Cd3PAs in Cmme was studied in AM05, where its unit-cell volume (20 atoms) equals 492.3 Å³ and its volume per atom equals 24.62 Å³.

TeSe2 in Cmmm was studied in r2SCAN+rVV10, where its unit-cell volume (6 atoms) equals 185.0 Å³ and its volume per atom equals 30.84 Å³.

In6P3As2Sb in P3m1 was studied in PET-MAD-S 1.6 (machine-learned potential), where its volume of the conventional unit cell (12 atoms) equals 336.2 Å³.

Ba2InVO6 in P4/mmm was studied in r2SCAN, where its volume of the unit cell (10 atoms) equals 136.4 Å³.

PdAu2Sn4 in C2/m was studied in r2SCAN, where its unit-cell volume (14 atoms) equals 322.5 Å³.

ordered HfGe0.5Si0.5S in P-4m2 was studied in PET-OMat-S (machine-learned potential), where its unit cell volume equals 102.5 Å³ and its number of atoms in the cell equals 6.

Within HISS, HfSn3Zr4N2 in Fmmm is found to have a unit-cell volume of 769.2 Å³ and a number of atoms in the cell of 40.

Within r2SCAN+rVV10, Pb2PtCl6 in P21/c is found to have a volume of the unit cell of 454.5 Å³, a number of atoms in the cell of 18 and a volume per atom of 25.25 Å³.

Zn2PBr in I-42d was studied in optPBE-vdW, where its unit cell volume (Z = 4) equals 394.9 Å³ and its volume per atom equals 24.68 Å³.

PdIn2 in Fm-3m was studied in HISS, where its conventional cell volume (12 atoms) equals 259.5 Å³.

TaCo in Immm was studied in r2SCAN, where its cell volume V (Z = 6) equals 169.9 Å³.

Within MACE-MPA-0 (machine-learned potential), ordered Sc0.75Ga0.25N in P-6m2 is found to have a unit cell volume (8 atoms) of 103.6 Å³ and a volume per atom of 12.95 Å³.

Within SOGGA, ordered Ba0.5Sr0.5PbTe2 in P2/m is found to have a unit cell volume of 286.8 Å³ and a number of atoms in the cell of 8.

Within r2SCAN, MgTe in Pmmn is found to have a volume of the unit cell (12 atoms) of 431.4 Å³.

In4Al2P3Sb3 in P3m1 was studied in vdW-DF2, where its conventional cell volume equals 378.2 Å³, its number of atoms in the cell equals 12 and its volume per atom equals 31.52 Å³.

ordered Ba1.5Ca0.5BeN2 in Amm2 was studied in PBEsol, where its unit cell volume (20 atoms) equals 371.0 Å³ and its volume per atom equals 18.55 Å³.